{"compound": "B1 MgSe", "method": "PET-OMat-S (machine-learned potential)", "unit cell volume [Å³]": 167.0, "number of atoms in the cell": 8}
{"compound": "TeO2", "space_group": "Aea2", "method": "rVV10", "conventional cell volume (12 atoms) [Å³]": 175.9}
{"compound": "Sc2TiO", "space_group": "Cmmm", "method": "GGA-PBEsol", "volume of the conventional unit cell (8 atoms) [Å³]": 126.1}
{"compound": "IrNiRhAl4", "space_group": "Amm2", "method": "r2SCAN meta-GGA", "unit cell volume [Å³]": 199.5, "number of atoms in the cell": 14, "volume per atom [Å³]": 14.25}
{"compound": "SnCdS2", "space_group": "P63mc, #186", "method": "GGA-PBEsol", "cell volume [Å³]": 203.4, "number of atoms in the cell": 8}
{"compound": "MoTiS2Se2", "space_group": "P3m1, #156", "method": "r2SCAN+rVV10", "unit cell volume [Å³]": 120.0, "number of formula units Z": 1, "volume per atom [Å³]": 20.00}
{"compound": "ReW", "space_group": "Cmmm, #65", "method": "GGA-PBE", "unit cell volume [Å³]": 62.23, "number of atoms in the cell": 4}
{"compound": "Hg2Cd3S4Se", "space_group": "Imm2, #44", "method": "r2SCAN meta-GGA", "cell volume V [Å³]": 424.7, "number of formula units Z": 2}
{"compound": "SnHfW2S8", "space_group": "C2/m, #12", "method": "r2SCAN meta-GGA", "cell volume (Z = 2) [Å³]": 521.4}
{"compound": "SnNb4C2P", "space_group": "P-6m2, #187", "method": "r2SCAN meta-GGA", "conventional cell volume [Å³]": 118.4, "number of atoms in the cell": 8}
{"compound": "Zr4MoCo", "space_group": "I422", "method": "PET-OMat-S (machine-learned potential)", "cell volume (12 atoms) [Å³]": 239.0, "volume per atom [Å³]": 19.91}
{"compound": "CuMg", "space_group": "Cmcm, #63", "method": "r2SCAN meta-GGA", "volume of the conventional unit cell [Å³]": 126.5, "number of atoms in the cell": 8}
{"compound": "ordered Mg0.5Zn0.5O", "space_group": "P4/mmm, #123", "method": "PET-OMat-S (machine-learned potential)", "unit cell volume (4 atoms) [Å³]": 39.77, "volume per atom [Å³]": 9.942}
{"compound": "Sr2GeO4", "space_group": "P21/c", "method": "SevenNet-0+D3(BJ) (machine-learned potential)", "unit-cell volume (Z = 4) [Å³]": 421.2}
{"compound": "alpha′-InAg3", "space_group": "Pm-3m, #221", "method": "GGA-PBEsol", "unit cell volume (Z = 1) [Å³]": 70.96, "volume per atom [Å³]": 17.74}
{"compound": "TaSbO5", "space_group": "I4mm, #107", "method": "PET-OMAD-S (machine-learned potential)", "volume of the unit cell (Z = 2) [Å³]": 258.5, "volume per atom [Å³]": 18.47}
{"compound": "Y2CS", "space_group": "R3m", "method": "r2SCAN meta-GGA", "conventional cell volume (hexagonal axes, 12 atoms) [Å³]": 230.0}
{"compound": "SiGe3O8", "space_group": "C2", "method": "GGA-PBEsol", "volume of the conventional unit cell [Å³]": 353.2, "number of atoms in the cell": 24, "volume per atom [Å³]": 14.72}
{"compound": "GaZnLa4O", "space_group": "Cmcm, #63", "method": "r2SCAN meta-GGA", "unit cell volume (Z = 4) [Å³]": 761.3}
{"compound": "Ni2CoW3Ti6", "space_group": "Cmmm, #65", "method": "GGA-PBEsol", "cell volume (24 atoms) [Å³]": 343.3, "volume per atom [Å³]": 14.30}
{"compound": "CoScSi", "space_group": "Pnma, #62", "method": "GGA-PBEsol", "unit cell volume (Z = 4) [Å³]": 170.8}
{"compound": "ordered TlI0.5Br0.5", "space_group": "Fm-3m, #225", "method": "HSE06+D3", "unit cell volume (16 atoms) [Å³]": 528.6}
{"compound": "eta-InCu2", "space_group": "P63/mmc, #194", "method": "r2SCAN meta-GGA", "unit cell volume (Z = 2) [Å³]": 89.49}
{"compound": "inverse spinel Ga2CoO4", "space_group": "Imma, #74", "method": "rev-vdW-DF2", "volume of the conventional unit cell [Å³]": 290.9, "number of formula units Z": 4}
{"compound": "AgCrZrS4", "space_group": "P2/m", "method": "PET-OMat-S (machine-learned potential)", "unit cell volume [Å³]": 144.9, "number of formula units Z": 1}
{"compound": "V2O5", "space_group": "I-42d, #122", "method": "r2SCAN+rVV10", "unit cell volume (28 atoms) [Å³]": 370.7}
{"compound": "Ga2PdLi", "space_group": "Fm-3m, #225", "method": "GGA-PBEsol", "volume of the unit cell [Å³]": 225.0, "number of atoms in the cell": 16}
{"compound": "ordered Hg0.5Zn0.5Se", "space_group": "R3m, #160", "method": "PET-OMAD-S (machine-learned potential)", "unit-cell volume (hexagonal axes) [Å³]": 305.3, "number of atoms in the cell": 12}
{"compound": "RuAsS", "space_group": "P21", "method": "GGA-PBEsol", "cell volume V [Å³]": 191.2, "number of formula units Z": 4}
{"compound": "Tl2NaKCl8", "space_group": "I-4, #82", "method": "PET-OMAD-S (machine-learned potential)", "unit cell volume [Å³]": 676.2, "number of formula units Z": 2}
{"compound": "RuO2", "space_group": "P42/mnm", "method": "GGA-PBE", "cell volume V [Å³]": 63.87, "number of atoms in the cell": 6}
{"compound": "Sn3Mg5K2", "space_group": "I4/mmm, #139", "method": "r2SCAN meta-GGA", "conventional cell volume (20 atoms) [Å³]": 576.8, "volume per atom [Å³]": 28.84}